Calculated properties

formula	symmetry	case	theory	remark	result
BeCdSe2	Pmn21	-	DFT (LDA)	doubtful	mh* (harmonic average over directions) 0.726 m_0
trigonal MnAs2O6	No. 162	ion: Li, by: interstitial, directions: 1	HSE06 (on a learned potential's structures, which DFT didn't relax again where its forces were small, with any size correction from that potential's own relaxations, and in HSE06's lattice)	-	Em (Li_i, lowest-barrier path, HSE06) 0.797 eV
orthorhombic V6IrGa	No. 38	-	DFT (r2SCAN)	-	unscreened Drude plasma frequency ħω_p 2.55 eV; unscreened plasma energy (minimum over polarisation directions) 2.03 eV; lowest plasmon excitation energy 19.48 eV; localized surface plasmon resonance quality factor −ε1/ε2 at 633 nm 0.16; total solar absorptance of an opaque surface 36 %; daylight transmittance of a 10 nm film 17 %
trigonal cobalt(II) fluorosulfate	No. 147	two-dimensional structure, number of layers: 1	rVV10	-	highest spin moment of any atom 2.612 Bohr magnetons
β-Si3N4	P63/m	Ti on Si's site	hybrid DFT (HSE06)	-	total magnetization for charge state q = 0 0 Bohr magnetons; total magnetization for charge state q = -1 1 Bohr magnetons; total magnetization for charge state q = -2 2 Bohr magnetons
V4Mo3Tc	Pmmm	(001) surface	DFT (r2SCAN)	-	surface energy γ 2.86 J m⁻²
Sn2TeSe	R3m	-	r2SCAN+rVV10	-	CIE L* 77; CIE a* 1; CIE b* 1; CIELAB chroma 2
Sr3Rh2Sb3	Cmcm	-	r2SCAN+rVV10	-	CIE L* 66; CIE a* 5; CIE b* 3; CIELAB chroma 6